Computed values

When FeCrO$_2$(OH)$_2$ (R3m) is calculated with r²SCAN+rVV10, the unit cell volume (hexagonal axes, Z = 3) is 212.9 Å³.
We ran MACE-MPA-0 (machine-learned potential) on W4VN5 (P-6m2) and found that its volume of the conventional unit cell (Z = 1) is 96.25 Å³ and its volume per atom is 9.625 Å³.
We ran r²SCAN+SOC on the scandium niobium vanadium phosphide ScNbV$_2$P$_2$ (I4mm) and found that its unit cell volume is 175.6 Å³ and its number of atoms in the cell is 12.
When LaGaTe2 (Pmc21) is calculated with r2SCAN, the unit cell volume is 238.5 Å³ and the number of atoms in the cell is 8.
When HfNb$_2$Cd intermetallic (Cmm2) is calculated with r²SCAN+rVV10, the unit cell volume is 154.2 Å³ and the number of formula units Z is 2.
When TbInGe2O7 (C2) is calculated with r2SCAN, the volume of the unit cell is 295.9 Å³ and the number of atoms in the cell is 22.
When rock-salt tin arsenide (Fm-3m) is calculated with r²SCAN+rVV10, the conventional cell volume is 187.6 Å³ and the number of formula units Z is 4.
When Zr$_2$TeSe$_3$ (C2/m) is calculated with r²SCAN+rVV10, the volume of the unit cell is 653.0 Å³, the number of formula units Z is 4 and the volume per atom is 27.21 Å³.
We ran r2SCAN on the strontium gallium germanide Sr$_5$Ga$_2$Ge (I4/mcm) and found that its volume of the conventional unit cell (Z = 4) is 1090 Å³ and its volume per atom is 34.07 Å³.
We ran PBEsol on GdNiBi$_2$ intermetallic (P4/nmm) and found that its unit cell volume (Z = 2) is 187.6 Å³.
We ran HSE06 on the lutetium gallium oxide LuGaO$_3$ (R-3c) and found that its unit-cell volume (hexagonal axes) is 322.7 Å³ and its number of atoms in the cell is 30.
We ran r²SCAN+SOC on Ti$_6$SnPb intermetallic (Amm2) and found that its volume of the conventional unit cell (Z = 2) is 288.6 Å³.
We ran PBEsol on Ni$_2$AgSn intermetallic (Cmcm) and found that its unit cell volume is 227.3 Å³ and its number of formula units Z is 4.
We ran SCAN on ZrTaHf$_2$ intermetallic (Fm-3m) and found that its unit cell volume (Z = 4) is 325.4 Å³.
We ran PET-OMAD-S (machine-learned potential) on the aluminum indium nitride Al$_3$InN$_4$ (P-43m) and found that its unit cell volume is 92.91 Å³ and its number of atoms in the cell is 8.
We ran r²SCAN+U on Ca$_8$La$_8$CdCo$_7$Nb$_8$O$_{48}$ (P1) and found that its unit cell volume is 1004 Å³ and its number of atoms in the cell is 80.
We ran MACE-MPA-0 (machine-learned potential) on half-Heusler IrMnSb and found that its volume of the unit cell (12 atoms) is 228.3 Å³ and its volume per atom is 19.02 Å³.
We ran r2SCAN on Na$_7$CdBC$_{57}$ (P1) and found that its unit-cell volume (Z = 1) is 728.0 Å³.
When the barium niobium tin oxide Ba$_2$NbSnO$_6$ (P4/mmm) is calculated with SevenNet-0 (machine-learned potential), the unit-cell volume (10 atoms) is 147.9 Å³.
When BaAu6Sn2 (P4/mmm) is calculated with r2SCAN, the cell volume (Z = 1) is 204.4 Å³.
We ran PET-OMat-S (machine-learned potential) on Na2GeBr2Cl2 (Cmmm) and found that its volume of the unit cell (14 atoms) is 393.6 Å³.
When CuAu-ordered AlGaAs$_2$ is calculated with r²SCAN+D4, the unit-cell volume is 90.26 Å³ and the number of atoms in the cell is 4.
We ran PBEsol on Ag$_2$CuSn intermetallic (Fm-3m) and found that its volume of the conventional unit cell (Z = 4) is 271.5 Å³.
We ran r²SCAN+rVV10 on the rubidium beryllium tin telluride Rb$_2$BeSnTe$_4$ (C2/c) and found that its volume of the unit cell is 2335 Å³ and its number of formula units Z is 8.